According to r²SCAN, Ta3W (Immm) has a net moment per formula unit of 0.00 μB.
At the GGA-PBE level, TbCr2B6 (Immm) (remark: 4f moments left out) shows a total magnetic moment of 0.00 μB/formula unit.
At the r2SCAN+U+rVV10 level, Bi2MnGaO6 (Cm) (remark: the magnetic order is undecided) shows a total spin moment of 4.0 μB per formula unit.
According to r²SCAN, UAu2Si2 (P4/nmm) (remark: not the ground state) has a net magnetisation of 2.68 μB per formula unit.
At the r2SCAN+rVV10 level, CoNiB (Fmmm) shows a net magnetisation of 0.00 μB per formula unit.
According to DFT-LDA, Sr3Fe2O5 (Immm) (remark: other calculations of this phase find no net moment) has a magnetic moment of 5.04 μB per formula unit.
According to r²SCAN, Y2MgAl (Fm-3m) has a net moment per formula unit of 0.00 μB.
At the r²SCAN level, Ba6IrO2 (C2/m) (remark: the magnetic order is undecided) shows a magnetic moment per formula unit of 0.52 μB.
According to r2SCAN+rVV10, Sn2(BF4)F3 (Pnma) has a total magnetic moment per formula unit of 0.00 μB.
At the HSE level, SrEuMg2Bi4 (Cmcm) (remark: another spin order may be lower) shows a net moment of 7.00 μB/formula unit.
According to r2SCAN+U, CoRuO4 (I41md) has a net magnetisation of 0.00 μB per formula unit.
According to GGA-PBE, cubic Mn3Sb has a magnetic moment of 2.05 μB per formula unit.
At the r²SCAN level, HfZr2N (C2221) shows a total magnetic moment of 0.00 μB per formula unit.
According to r2SCAN+rVV10, Ba(N3)Cl (P21/m) has a total spin moment of 0.00 μB/formula unit.
At the r2SCAN+rVV10 level, TiV3S2Se4Te2 (P3m1) (remark: another spin order may be lower) shows a total spin moment per formula unit of 4.19 μB.
According to r²SCAN, Ba3RuO6 (P21/c) has a total magnetic moment of 0.00 μB/formula unit.
According to GGA-PBEsol, magnetite (triiron tetraoxide) has a total magnetic moment of 4.00 μB per formula unit.
According to r²SCAN, Cu7O8 (Fm-3m) has a total magnetic moment of 1.11 μB per formula unit.
At the GGA-PBEsol level, Ti2FeAuCo2Al2 (P-4m2) shows a magnetic moment of 0.00 μB/formula unit.
At the rev-vdW-DF2 level, ferruccite (NaBF4) (Cmcm) shows a total magnetic moment of 0.00 μB per formula unit.
According to r2SCANh, Ca7MgPd8Te8O48 (P-3) has a magnetic moment of 0.00 μB/formula unit.
According to HSE, TiV2O7 (Pa-3) has a total spin moment per formula unit of 0.00 μB.
At the r2SCAN+U level, CsKCoO3 (Ama2) shows a net moment per formula unit of 0.00 μB.
According to r²SCAN, GaZr4Sn3Te2Se2 (P21/m) has a total spin moment per formula unit of 0.00 μB.
At the HSE level, InAs2O6 (Cc) shows a magnetic moment of 0.00 μB per formula unit.
At the PBEsol+SOC level, UPtSb (P63/mmc) (remark: another spin order may be lower) shows a magnetic moment of 1.90 μB/formula unit.
At the r²SCAN level, FeCo4Pt5 (Pmmm) shows a magnetic moment per formula unit of 13.43 μB.
At the r²SCAN level, Ti2SnN (P63/mmc) shows a net moment per formula unit of 0.00 μB.
At the r²SCAN level, Li4CoH5 (I4/m) shows a magnetic moment of 0.00 μB per formula unit.
According to r2SCAN+rVV10, CsFeTiSe3 (P21/m) has a total spin moment of 3.0 μB/formula unit.
According to r²SCAN, Zn2Ga2O5 (Imma) has a total spin moment of 0.00 μB/formula unit.
At the r²SCAN level, UMn6Ge6 (Immm) (remark: the magnetic order is undecided) shows a total magnetic moment of 11.64 μB/formula unit.